First-principles data

When Na6O9Se2 [No. 225] is calculated with r²SCAN, the calculated density is 3.03 g/cc, the ΔE vs. competing phases is 18 meV/atom and the cohesive energy E_c is 3.65 eV per atom.
We ran r2SCAN shifted to the HSE06 gap on Li4PuO4 [C2/m] and found that its refractive index at 589 nm in a direction 25° from the a axis is 1.75, its RI at 589 nm (60° from the c axis) is 1.87 and its RI (λ = 589 nm, close to the ac-plane normal) is 1.89.
We ran r²SCAN on the (10-11) surface of LaCuO3 [R-3c] (ending in half a plane of LaO over O) and found that its γ_surf is 1.5 J m-2.
We ran r²SCAN on IrCoLa2N [No. 123] and found that its ω_p is 3.03 eV, its rms band velocity at the Fermi level is 4.37 ×10⁵ m/s, its ρ_0λ product is 25.2 ×10⁻¹⁶ Ω m², its smallest principal plasma frequency is 2.03 eV, its ħω_p (max) is 4.39 eV and its product of resistivity and electron mean free path along the most favourable axis is 13.2 ×10⁻¹⁶ Ω m².
When CuZr2S4 [Fd-3m] is calculated with r2SCAN+rVV10, the formation energy is -1.6 eV per atom.
We ran r2SCAN+rVV10 on P42/mnm RuO2(101) on P63/mmc TaS2(0001) and found that its work of separation per unit area is 0.422 J m-2, its minimum atom–atom distance between film and substrate is 2.69 angstrom and its ΔΦ (RuO2 relative to TaS2) is -0.745 eV.
When p-type conduction in Al2GeO [No. 122] is calculated with r2SCAN + SOC (remark: The undoped crystal's own electrons and holes change the coefficient by 10 μV/K or more up to 10²⁰ per cm³ at 300 K, up to 10²¹ at 600 K and up to 10²¹ at 900 K, and the second set's often at heavier doping and lower temperature too. Those values hang on the overlap, and on giving electrons and holes the same relaxation time. r2SCAN can close a real gap. HSE06 gives these bands no gap), the S (300 K, doping 1e+18 cm⁻³) is 11 uV/K, the S (300 K, doping 1e+19 cm⁻³) is 11 uV/K, the S (300 K, doping 1e+20 cm⁻³) is 14 uV/K and the S (300 K, doping 1e+21 cm⁻³) is 21 uV/K.
When p-type conduction in Ag2KPS4 [No. 121] is calculated with r2SCAN + SOC, the S (300 K, doping 1e+18 cm⁻³) is 425 uV/K, the S (300 K, doping 1e+19 cm⁻³) is 233 uV/K, the S (300 K, doping 1e+20 cm⁻³) is 87 uV/K and the S (300 K, doping 1e+21 cm⁻³) is 57 uV/K.